Formula & Symmetry & Functional & Result \\
\hline
InV3O8 & P1 & r2SCAN+U & conventional cell volume (12 atoms) 148.8 Å³; volume per atom 12.40 Å³ \\
gold thorium niobium oxide (AuTh$_2$Nb$_3$O$_{12}$) & C2/c & r²SCAN & conventional cell volume (Z = 4) 972.0 Å³; volume per atom 13.50 Å³ \\
SnGeSi5C3 & Cm & GGA-PBEsol & conventional cell volume 301.0 Å³; number of formula units Z 2 \\
cesium barium tin telluride (Cs$_2$BaSn$_2$Te$_4$) & C2/m & HSE & unit-cell volume (18 atoms) 780.4 Å³ \\